Cu2CrSiSe4 (space group I-42m) was studied in GGA-PBEsol (remark: another spin order may be lower), where its magnetic moment equals 4.0 μB per formula unit.

Within HSE, Ga2GeO5 (space group P-1) is found to have a magnetic moment of 0.00 μB per formula unit.

Within HSE, LaZnAsO (space group R-3m) is found to have a magnetic moment of 0.00 μB per formula unit.

orthorhombic TiNiSi was studied in r²SCAN+rVV10, where its magnetic moment equals 0.00 μB per formula unit.

Within r²SCAN, AlB2O4(OH) (space group P2_1/c) is found to have a magnetic moment of 0.00 μB per formula unit.

Pt5Ni3 (space group I-4m2) was studied in GGA-PBEsol (remark: another spin order may be lower), where its magnetic moment equals 2.85 μB per formula unit.

Within r²SCAN, TiTaVIr3Ge2Bi (space group Cm) is found to have a magnetic moment of 0.00 μB per formula unit.

Within HSE06+D3, Pb18TiGeO22 (space group I4) is found to have a magnetic moment of 0.00 μB per formula unit.

MnSn2 (space group I4/mcm) was studied in GGA-PBE (remark: other calculations of this phase find no net moment), where its magnetic moment equals 2.18 μB per formula unit.

MnAu2Sn3 (space group P3m1) was studied in r²SCAN, where its magnetic moment equals 0.00 μB per formula unit.

Lu3Pd (space group Pnma) was studied in r²SCAN+rVV10 (remark: the magnetic order is undecided), where its magnetic moment equals 0.50 μB per formula unit.

Within r²SCAN, SrSn2P2 (space group R-3m) is found to have a magnetic moment of 0.00 μB per formula unit.

PuTa2Rh9 (space group P-3m1) was studied in WC (remark: another spin order may be lower), where its magnetic moment equals 3.17 μB per formula unit.

PtI2 (space group Pnnm) was studied in r²SCAN, where its magnetic moment equals 0.00 μB per formula unit.

Within r²SCAN, Ti2AuC (space group P4/nmm) is found to have a magnetic moment of 0.00 μB per formula unit.

Within r²SCAN, Cu6SeS2 (space group Fd-3m) is found to have a magnetic moment of 0.00 μB per formula unit.

Within HSE03, YNiO3 (space group Pnma) is found to have a magnetic moment of 1.0 μB per formula unit.

sanguite (KCuCl3) was studied in r²SCAN+rVV10, where its magnetic moment equals 0.00 μB per formula unit.

Hf2Br6Cl (space group C2/m) was studied in r²SCAN+rVV10, where its magnetic moment equals 0.00 μB per formula unit.

RaSr2TeO6 (space group I-4) was studied in r²SCAN, where its magnetic moment equals 0.00 μB per formula unit.

ErRh3C (space group Pm-3m) was studied in HSE (remark: other calculations of this phase find no net moment), where its magnetic moment equals 3.01 μB per formula unit.

Within r²SCAN, Sr8AgSn2 (space group C2/m) is found to have a magnetic moment of 1.48 μB per formula unit.

PtHf5Zr6S24 (space group P-31m) was studied in HSE06+D3, where its magnetic moment equals 0.00 μB per formula unit.

K2ZnP2O6 (space group P-42_1m) was studied in r²SCAN, where its magnetic moment equals 0.00 μB per formula unit.